Computed values

HSE06 with spin–orbit coupling run on BiCuO₂ (P2₁/m), CB electrons finished: 300 K Seebeck coefficient when doped to 1e+18 carriers per cubic centimeter = -405 μV K⁻¹, 300 K Seebeck coefficient when doped to 1e+19 carriers per cubic centimeter = -214 μV K⁻¹, 300 K Seebeck coefficient when doped to 1e+20 carriers per cubic centimeter = -69 μV K⁻¹
HSE06, on the structure from r²SCAN run on CaFeOSe (Pnma) finished: electronic part of the relative permittivity (εel) = 4.91
r²SCAN run on MgRuGe (Pnma) finished: position of the reflectivity dip = 490 nm, reflectance at the dip = 41 %
rev-vdW-DF2 run on NiAs-type SnCu (P6₃/mmc) finished: density of states N(E) averaged over approximately EF ± 0.2 eV = 0.337 states/eV per atom, mean Fermi speed = 11.59 10⁵ m/s